Computed values

At the r²SCAN level, lead protactinium oxide (PbPa2O6) in P-3m1, no. 164 (remark: without LO-TO splitting) shows an ω_max(Γ) of 685 cm^-1.
According to r2SCAN+rVV10, sodium lead indium iodide (NaPbIn2I6) in R3, no. 146 has a nearest-neighbour In–I distance of 3.13 Å, a nearest-neighbour Na–I distance of 3.18 Å and a nearest-neighbour Pb–I distance of 3.20 Å.
At the r²SCAN level, ZrRh2 intermetallic in P63/mmc, no. 194 shows a reflectivity at 450 nm of 57 %, a reflectivity at 550 nm of 60 %, a reflectivity at 633 nm of 57 % and a reflectivity at 650 nm of 57 %.
According to HSE06, Hf2ON2 in P1, no. 1 has a calculated band gap of 3.15 eV.
At the PBEsol level, vanadium carbide (VC) in P63/mmc, no. 194 (remark: doubtful) shows a magnetization M of 0.00 μB per atom.
At the r²SCAN level, BaFe2OS2 in Pmmn, no. 59 shows a nearest-neighbour Fe–O distance of 1.87 Å, a nearest-neighbour Fe–S distance of 2.31 Å and a nearest-neighbour Ba–O distance of 2.66 Å.
According to r2SCAN+SOC, Fe4Co3 intermetallic in C2/m, no. 12 has a spin magnetisation of 2.45 T.
According to r2SCAN+rVV10, C14H15NO in P-1, no. 2 has a magnitude of the N quadrupole coupling constant of 4.13 MHz and a frequency of the uppermost N NQR line of 3.39 MHz.
At the r2SCAN+rVV10 with HSE06 band edges level, R-3m KYS2(0001) on F-43m BN(110) shows a valence band offset (film relative to the substrate) of 3.68 eV and a conduction band offset (film relative to the substrate) of 1.13 eV.
At the r2SCAN+rVV10 level, cesium neodymium protactinium selenide (Cs2Nd2PaSe6) in C2/m, no. 12 shows an E_f of -1.92 eV/atom.
According to HSE06, the Cd(Al) defect in TaIrCoAl intermetallic in R3m, no. 160 (1 out of 8) (remark: doubtful: the moment doesn't fit the electron count, so bands are partly filled on this k-mesh) has a calculated largest gap near EF of 0.777 eV, a calculated electronic gap between occupied and empty levels of 0.000 eV, a total magnetic moment per cell of 0.750 μB and a maximum local spin moment of 1.861 μB.
According to PBEsol, TaCu2 intermetallic in Fd-3m, no. 227 (+0.8% equibiaxial strain in (110)) has a cell volume per atom of 13.4 Å³ per atom.
At the r²SCAN level, Sm3Si2O6Cl5 in C2/m, no. 12 shows a Bader partial charge averaged over Sm sites of 2.24 e, a Bader partial charge averaged over Si sites of 3.34 e, a Bader partial charge averaged over O sites of -1.61 e and a Bader partial charge averaged over Cl sites of -0.75 e.
At the r2SCAN+rVV10 level, the rhombohedral LaAlO3(10-14) (distorted by relaxation)/rutile-type RuO2(100) interface (remark: this method missed its lab check) shows a film material's bulk k-value (static, out-of-plane) of 26.4 and a clamped-ion bulk permittivity of the film material in the film thickness direction of 4.42.
At the r²SCAN level, NbPd14Zn in P4/mmm shows a g(EF) of 0.86 per eV per atom.
According to r²SCAN, the Cu2Sb/BeTe(001) metal-semiconductor junction has an interfacial energy σ of 0.64 J/m².
At the r²SCAN level, Sc4RhCu2In intermetallic in R-3m, no. 166 shows a L* of 71, a color coordinate a* of 2, a b* of 4 and a chroma in the CIE L*a*b* colour space of 4.
According to r2SCAN+rVV10, CdC2O4·3H2O in P-1, no. 2 has an in-plane electron effective mass of 6.1 m0, an electron density-of-states effective mass of 11 m0, a CB effective density of states at 300 K of 9.2e+20 cm^-3, an E_CB2 − E_CB1 of 0.07 eV, a hole effective mass mp* of 6.0 m0 and an in-plane hole effective mass of 4.7 m0.
According to r2SCAN+rVV10, Fr2LiAlAs2 in Ibam has an E_hull of 0.0 meV atom⁻¹, a crystallographic density Dx of 5.83 g/cc and a formation energy E_f calculated with spin–orbit coupling (SOC) of -0.761 eV/atom.
According to r2SCAN+U, sodium copper fluoride (NaCu3F6) in Cmmm, no. 65 has a product of resistivity and electron mean free path along the least favourable axis of 71.9 ×10⁻¹⁶ Ω m² and a spin polarization P of the electric current of -100 %.
According to HSE06, the (010) surface of lanthanum hafnium vanadium nitride (La2HfVN5) in Cmc21, no. 36 (N-terminated, with N beneath, from the bulk band edges) has a surface electron affinity of 4.14 eV.
According to r²SCAN, LaCeIr2Ga6 intermetallic in Amm2, no. 38 (+2% equibiaxial strain in (001)) has a min. optical phonon freq. at Γ (imag. as negative) of 47.83 cm^-1.
At the r²SCAN level, the (010) surface of lanthanum tin carbide (La3SnC) in Pnma, no. 62 shows a γ_surf of 0.75 J/m².
At the r2SCAN+rVV10 level, the D0a Cu3Al(001)/rhombohedral B(10-11) interface shows a shortest interatomic distance across the interface of 2.07 Å and a dipole-induced potential shift at the interface of 0.22 eV.
According to r2SCAN+rVV10, the Mn(Al) defect (site 4 of 4) in kyanite (Al2SiO5) in P-1, no. 2 (1 out of 8) has a calculated electronic gap between occupied and empty levels of 1.093 eV.
At the r²SCAN level, CaSi2 in I41/amd shows a Bader partial charge averaged over Ca sites of 1.36 e and a Bader partial charge averaged over Si sites of -0.68 e.
According to r2SCAN+rVV10, FrLiCdPo2 in I-4m2, no. 119 has a splitting of the top two valence bands of 0.00 eV.
At the r²SCAN level, calcium iridium aluminum silicide (CaIr2AlSi) in P4/nmm, no. 129 shows a calcium 3d density of states at the Fermi energy per eV per calcium atom of 0.21, an iridium 5d density of states at the Fermi energy per eV per iridium atom of 0.25, an aluminum 3p density of states at the Fermi energy per eV per aluminum atom of 0.30 and a silicon 3p density of states at the Fermi energy per eV per silicon atom of 0.19.
According to r²SCAN, cerium plutonium oxide (Ce3Pu2O9) in I-4m2, no. 119 has a nearest-neighbour Pu–O distance of 2.20 Å and a nearest-neighbour Ce–O distance of 2.29 Å.
According to a thermal average over PBEsol's bands (fitted to HSE06's, with spin-orbit coupling), cadmium beryllium selenide (Cd3BeSe4) in I-42m, no. 121 (carriers: holes) has a hole transport effective mass m*σ from HSE06 bands of 0.784 m0.
According to r²SCAN, tungsten iron boride (W2FeB2) in P4/mbm, no. 127 has an ε_misfit (best symmetry-preserving match on diamond(001)) of 13.0 %, an area of the smallest commensurate cell on diamond(001) with at most 2% strain of 158 Å², a misfit strain for the best simple symmetry-preserving match to diamond(001) of 13.0 % and an in-plane strain ε at the optimal simple epitaxial match with diamond(001) of 13.0 %.
According to r²SCAN, Gd2Ge2O7 in P1, no. 1 has a single-crystal elastic constant C45 of -8.6 GPa, a single-crystal elastic constant C46 of -5.9 GPa and a single-crystal elastic constant C56 of -5.5 GPa.